| compound | symmetry | theory | result |
|---|---|---|---|
| orthorhombic TaNbO5 | Imma | PBE | unit cell volume (28 atoms) 394.8 Å³ |
| monoclinic NbV3O8 | P2/m | r²SCAN+U | unit cell volume 126.1 Å³; number of atoms in the cell 12 |
| TiN2O6F2 | P-3 | HSE06+D3 | unit cell volume (11 atoms) 123.4 Å³; volume per atom 11.22 Å³ |
| monoclinic Zn4SSe3 | Cm | MACE-MPA-0 (machine-learned potential) | unit cell volume 366.4 Å³; number of formula units Z 2; volume per atom 22.90 Å³ |
| rhombohedral In2NP | R3m | PBE | unit cell volume (hexagonal axes, Z = 3) 255.6 Å³; volume per atom 21.30 Å³ |
| tetragonal Ni2PdPtSi2 | P4mm | r²SCAN | unit cell volume 75.54 Å³; number of atoms in the cell 6 |
| Cr3Si-type Mo3Pt | - | PET-MAD-S 1.6 (machine-learned potential) | unit cell volume 124.0 Å³; number of atoms in the cell 8; volume per atom 15.50 Å³ |
| monoclinic ordered Mg0.4Zn0.2Cd0.4O | Cm | LDA | unit cell volume (20 atoms) 262.7 Å³ |
| TiVMo6 | P4/mmm | r²SCAN | unit cell volume 122.2 Å³; number of atoms in the cell 8 |
| orthorhombic Cs2Rb2O | Pbam | rev-vdW-DF2 | unit cell volume 558.6 Å³; number of formula units Z 2 |
| Fr2Na3I5 | C2/m | PET-MAD-S 1.6 (machine-learned potential) | unit cell volume (Z = 2) 893.5 Å³ |
| tetragonal SnCd2Te3 | I4/mmm | PET-OMat-S (machine-learned potential) | unit cell volume (Z = 2) 360.8 Å³ |
| orthorhombic HfTa5W6 | Immm | PBEsol | unit cell volume (Z = 2) 401.2 Å³ |
| TiPdSi | Pnma | HSE03 | unit cell volume 175.2 Å³; number of formula units Z 4 |
| rhombohedral CsGeBr3 | - | optB86b-vdW | unit cell volume (hexagonal axes) 518.1 Å³; number of formula units Z 3 |
| CaCdSn | Pnma | PBE | unit cell volume (Z = 4) 327.2 Å³ |